r²SCAN with HSE06 band edges run on Ba₂SrWO₆ [R3̄], F_O, in the growth that favours it most (remark: further charges may be stable) finished: formation energy with Fermi level at valence band top (charge +1) = -2.96 eV, formation energy with Fermi level at valence band top (charge 0) = 0.79 eV
r²SCAN with HSE06 band edges run on Zn₄Se₃S [P4̄3m], V_Zn, in the growth that favours it most (remark: further charges may be stable) finished: formation energy with Fermi level at valence band top (charge +2) = 1.77 eV, formation energy with Fermi level at valence band top (charge -2) = 3.67 eV
r²SCAN with HSE06 band edges run on β-CaB₄O₇, C_O, site 4b at 0.23 0.86 0.66, in the growth that favours it most (remark: further charges may be stable) finished: formation energy with Fermi level at valence band top (charge -2) = 12.03 eV
r²SCAN with HSE06 band edges run on In4Sn3O12 [P1], Zr on In's site, site 1a at 0 0 0, in the growth that favours it most (remark: further charges may be stable; Its formation energy is below zero at every Fermi level, so either the crystal takes up this defect in bulk, or a competing phase that would limit it isn't listed) finished: formation energy with Fermi level at valence band top (charge +1) = -3.21 eV, formation energy with Fermi level at valence band top (charge 0) = -0.47 eV
r²SCAN with HSE06 band edges run on Al17O21N3 [P1], C on O's site, site 1a at 0.15 0.9 0.17, in the growth that favours it most (remark: further charges may be stable) finished: formation energy with Fermi level at valence band top (charge +1) = 2.68 eV, formation energy with Fermi level at valence band top (charge 0) = 4.58 eV, formation energy with Fermi level at valence band top (charge -1) = 6.61 eV, formation energy with Fermi level at valence band top (charge -2) = 10.28 eV
r²SCAN with HSE06 band edges run on Mg₂GeO₄ [Pnma], Geᵢ, in the growth that favours it most finished: formation energy with Fermi level at valence band top (charge +3) = -4.19 eV, formation energy with Fermi level at valence band top (charge +2) = -2.27 eV, formation energy with Fermi level at valence band top (charge +1) = 2.07 eV, formation energy with Fermi level at valence band top (charge 0) = 6.15 eV
r²SCAN with HSE06 band edges run on alpha-YSF, Sᵢ, in the growth that favours it most (remark: further charges may be stable) finished: formation energy with Fermi level at valence band top (charge +4) = 2.06 eV, formation energy with Fermi level at valence band top (charge +3) = 2.12 eV, formation energy with Fermi level at valence band top (charge +2) = 2.37 eV, formation energy with Fermi level at valence band top (charge +1) = 2.96 eV, formation energy with Fermi level at valence band top (charge 0) = 3.78 eV
r²SCAN with HSE06 band edges run on monoclinic AlNbO₄, Alᵢ, in the growth that favours it most (remark: further charges may be stable) finished: formation energy with Fermi level at valence band top (charge +3) = -5.88 eV, formation energy with Fermi level at valence band top (charge +2) = -2.34 eV, formation energy with Fermi level at valence band top (charge +1) = 1.09 eV, formation energy with Fermi level at valence band top (charge 0) = 4.81 eV